Simulation summary

According to r²SCAN+rVV10, orthorhombic ZnGeAs2 [Pna2_1, #33] has a DOS effective mass of electrons m_de of 0.22 m0, a lightest principal electron mass of 0.15 m0, an electron effective mass in the heaviest direction of 0.40 m0, a CB to CB+1 separation ΔE at the CBM k-point of 0.12 eV, a valence-band DOS effective mass of 0.50 m0 and a lowest hole effective mass in any crystal direction of 0.22 m0. Experimentally, ZnGeAs2 (chalcopyrite, I-42d) has a hole mass of 0.4 m_e. According to r²SCAN, trigonal Th2PuO6 [P-3m1, #164] has a net spin moment of 0.00 μB per atom.